Calculated properties

## MgCd3STe3 in Pm, no. 6
DFT-PBEsol results
conventional cell volume: 250.1 Å³
number of formula units Z: 1
volume per atom: 31.26 Å³

## Rb3In2I5 in C2/m, no. 12
DFT-PBEsol results
conventional cell volume: 895.3 Å³
number of formula units Z: 2
volume per atom: 44.77 Å³

## Ga4SbAs3 in P-43m
PET-OMat-S (machine-learned potential) results
conventional cell volume (8 atoms): 202.8 Å³

## Fe2YSi2 in I4/mmm
DFT-PBE results
conventional cell volume: 150.1 Å³
number of formula units Z: 2